Computed values

Within r2SCAN meta-GGA, hexagonal Nb-Cr-Ir compound Nb2Cr3Ir (P63/mmc) is found to have an E_above_hull of 155 meV per atom, a cohesion energy of 5.18 eV atom⁻¹, a density of states at the Fermi energy of 0.82 per eV per atom, a band-structure Sommerfeld coefficient γ_band of 11.52 mJ/(mol K²), a ρ of 10.09 g/cm^3 and a SOC-corrected formation energy of -0.115 eV atom⁻¹.
Within r2SCAN meta-GGA, monoclinic Ca-Mg-Zn compound CaMg3Zn3 (P21/m) is found to have an E_above_hull of 90 meV per atom, a cohesion energy of 1.75 eV atom⁻¹, a density of states at the Fermi energy of 0.40 per eV per atom, a band-structure Sommerfeld coefficient γ_band of 6.58 mJ/(mol K²) and a ρ of 3.42 g/cm^3.
YPt6Sn (P4/mmm) was studied in r2SCAN meta-GGA, where its E_above_hull equals 1 meV per atom, its cohesion energy equals 5.91 eV atom⁻¹, its density of states at the Fermi energy equals 0.52 per eV per atom, its band-structure Sommerfeld coefficient γ_band equals 9.84 mJ/(mol K²), its ρ equals 17.08 g/cm^3 and its SOC-corrected formation energy equals -0.681 eV atom⁻¹.
cubic strontium tantalum niobium oxide Sr2TaNbO6 (Fm-3m) was studied in r2SCAN meta-GGA, where its E_above_hull equals 47 meV per atom, its cohesion energy equals 6.62 eV atom⁻¹, its density of states at the Fermi energy equals 0.24 per eV per atom, its band-structure Sommerfeld coefficient γ_band equals 5.6 mJ/(mol K²), its ρ equals 6.88 g/cm^3 and its SOC-corrected formation energy equals -3.114 eV atom⁻¹.
Within r2SCAN meta-GGA, tetragonal Sc-Cu-Ag compound Sc2CuAg (P4/mmm) is found to have an E_above_hull of 1 meV per atom, a cohesion energy of 3.97 eV atom⁻¹, a density of states at the Fermi energy of 0.65 per eV per atom, a band-structure Sommerfeld coefficient γ_band of 6.16 mJ/(mol K²) and a ρ of 5.89 g/cm^3.
Within r2SCAN meta-GGA, tetragonal lanthanum scandium platinum germanide La2ScPt4Ge3 (P-4m2) is found to have an E_above_hull of 76 meV per atom, a cohesion energy of 5.71 eV atom⁻¹, a density of states at the Fermi energy of 0.78 per eV per atom, a band-structure Sommerfeld coefficient γ_band of 18.4 mJ/(mol K²), a ρ of 10.91 g/cm^3 and a SOC-corrected formation energy of -1.075 eV atom⁻¹.
cubic gold antimonide Au3Sb (Pm-3m) was studied in r2SCAN meta-GGA, where its E_above_hull equals 144 meV per atom, its cohesion energy equals 3.08 eV atom⁻¹, its density of states at the Fermi energy equals 0.31 per eV per atom, its band-structure Sommerfeld coefficient γ_band equals 2.92 mJ/(mol K²), its ρ equals 15.21 g/cm^3 and its SOC-corrected formation energy equals 0.143 eV atom⁻¹.
Within r2SCAN meta-GGA, Co5Ga3 (Cmmm) is found to have an E_above_hull of 4 meV per atom, a cohesion energy of 4.16 eV atom⁻¹, a density of states at the Fermi energy of 0.27 per eV per atom, a band-structure Sommerfeld coefficient γ_band of 5.04 mJ/(mol K²) and a ρ of 9.03 g/cm^3.